Simulation summary

r2SCAN+rVV10 with HSE06 band edges run on ordered MgTe0.5Se0.5 [I-42d], F at the Te position, at the defect's most favorable μ limit finished: E_form (EF at midgap) = 1.34 eV
r2SCAN with HSE06 band edges run on Ga3Al2P3S3 [Pmm2], Cr on Ga's site, site 2h at 0.5 0.17 0.49, in the growth that favours it most finished: E_form (EF at midgap) = 1.29 eV
r2SCAN with HSE06 band edges run on YMgInS4 [Imma], Mg vacancy, in the growth that favours it most (remark: further charges may be stable) finished: E_form (EF at midgap) = 1.95 eV
r2SCAN with HSE06 band edges run on ordered Mg0.75Zn0.25O [Cmmm], Al at the Zn position, at the defect's most favorable μ limit finished: E_form (EF at midgap) = -0.20 eV
r2SCAN with HSE06 band edges run on UO2Cl2 [Pnma], Cl vacancy, in equilibrium with the phases into which the crystal would decompose (remark: further charges may be stable) finished: E_form (EF at midgap) = 0.45 eV
r2SCAN+rVV10 with HSE06 band edges run on AgCdCuSe4Sn [I-4], Cd vacancy defect, at the defect's most favorable μ limit (remark: further charges may be stable) finished: E_form (EF at midgap) = 1.21 eV
r2SCAN with HSE06 band edges run on scheelite-type IO4Rb, interstitial Li atom, μi fixed by the host's decomposition phases (remark: further charges may be stable) finished: E_form (EF at midgap) = 0.25 eV
r2SCAN with HSE06 band edges run on KNaO5SmTa [P4/nmm], Mg at the Na position, at the defect's most favorable μ limit finished: E_form (EF at midgap) = -0.89 eV
r2SCAN with HSE06 band edges run on CaF2 [Fm-3m], Li on Ca's site, in the growth that favours it most finished: E_form (EF at midgap) = -0.76 eV
r2SCAN with HSE06 band edges run on hexagonal Al2BaO4 [P63], N at the O position, 6c position, (x, y, z) = (0.18, 0.68, 0.74), growth chemical potentials minimizing the defect's E_form (remark: further charges may be stable) finished: E_form (EF at midgap) = 2.12 eV
r2SCAN with HSE06 band edges run on chalcopyrite Ga0.5Al0.5N, Al interstitial, at the defect's most favorable μ limit (remark: further charges may be stable) finished: E_form (EF at midgap) = 5.50 eV
r2SCAN with HSE06 band edges run on X1-La2O5Si, Dy at the La position, 4e site at (0.01, 0.12, 0.23), most favorable growth conditions for the defect (remark: further charges may be stable) finished: E_form (EF at midgap) = 0.21 eV
r2SCAN with HSE06 band edges run on CaFNSr [R3m], C at the N position, at the defect's most favorable μ limit (remark: further charges may be stable) finished: E_form (EF at midgap) = 3.06 eV
r2SCAN with HSE06 band edges run on GeLi4O4 [Cmcm], Mg at the Li position, 8e site at (0.16, 0, 0), most favorable growth conditions for the defect finished: E_form (EF at midgap) = 0.46 eV
r2SCAN with HSE06 band edges run on B3BiO6 [Pca21], Cl at the O position, 4a (0.21, 0.31, 0.54), allowed μi giving the lowest defect ΔHf (remark: further charges may be stable) finished: E_form (EF at midgap) = 2.53 eV
r2SCAN with HSE06 band edges run on B5IO9Ra2 [Pnn2], O vacancy defect, 4c position, (x, y, z) = (0.23, 0.3, 0.05), growth chemical potentials minimizing the defect's E_form (remark: further charges may be stable) finished: E_form (EF at midgap) = 1.52 eV
r2SCAN+rVV10 with HSE06 band edges run on F3OSb [P-1], interstitial H atom, μi fixed by the host's decomposition phases finished: E_form (EF at midgap) = 0.06 eV
r2SCAN with HSE06 band edges run on spinel GeMg2O4, Al at the Mg position, at the defect's most favorable μ limit (remark: further charges may be stable) finished: E_form (EF at midgap) = -0.56 eV
r2SCAN+rVV10 with HSE06 band edges run on HLiO3PTl [C2], S at the O position, 4c site (0.15, 0.56, 0.59), in equilibrium with the host's decomposition products (remark: further charges may be stable) finished: E_form (EF at midgap) = 0.83 eV
r2SCAN with HSE06 band edges run on chalcopyrite-type GeP2Zn, Ge vacancy defect, at the defect's most favorable μ limit (remark: further charges may be stable) finished: E_form (EF at midgap) = 1.98 eV
r2SCAN with HSE06 band edges run on Ca2O7Ta2 [C2/m], interstitial H atom, at the defect's most favorable μ limit finished: E_form (EF at midgap) = 0.87 eV
r2SCAN+rVV10 with HSE06 band edges run on AgCd2InS4 [I-42m], F at the S position, at the defect's most favorable μ limit finished: E_form (EF at midgap) = 1.16 eV
r2SCAN+rVV10 with HSE06 band edges run on LuTe2Tl [R-3m], N at the Te position, at the defect's most favorable μ limit finished: E_form (EF at midgap) = 0.80 eV
r2SCAN+rVV10 with HSE06 band edges run on AgCuGa2Se2Te2 [C2], Te antisite on the Se site, at the defect's most favorable μ limit finished: E_form (EF at midgap) = -0.07 eV
r2SCAN with HSE06 band edges run on ilmenite-type CuO3V [R-3], C at the O position, at the defect's most favorable μ limit finished: E_form (EF at midgap) = 5.26 eV
r2SCAN with HSE06 band edges run on Cd2GeSiP4 [I-4], In on Cd's site, site 2a at 0 0 0, in the growth that favours it most finished: E_form (EF at midgap) = 0.28 eV
r2SCAN with HSE06 band edges run on M-O4TaTb, Ta vacancy defect, at the defect's most favorable μ limit finished: E_form (EF at midgap) = 3.44 eV
r2SCAN+rVV10 with HSE06 band edges run on beta-InSe [P63/mmc], As on Se's site, in the growth that favours it most finished: E_form (EF at midgap) = 0.82 eV
r2SCAN with HSE06 band edges run on RhSSn [P21/c], interstitial H atom, at the defect's most favorable μ limit finished: E_form (EF at midgap) = 1.25 eV
r2SCAN with HSE06 band edges run on Al2B2BaO7 [R32], Ni at the Al position, at the defect's most favorable μ limit finished: E_form (EF at midgap) = 1.47 eV
r2SCAN with HSE06 band edges run on B2BeNa2O5 [C2/c], interstitial H atom, at the defect's most favorable μ limit finished: E_form (EF at midgap) = 1.65 eV
r2SCAN with HSE06 band edges run on TiAs2O7 [C2/c], Ti on As's site, in the growth that favours it most finished: E_form (EF at midgap) = 1.49 eV